Simulation summary

We ran PBEsol+DMFT on HfNbN2 [P6_3/mmc] (on the lattice of HfZrN2) and found that its γ is 6.224 mJ/(mol K²). When B2 CoGa [Pm-3m] (-1.5% biaxial strain in the (111) plane) is calculated with PBEsol+DMFT, the γ is 3.570 mJ/(mol K²).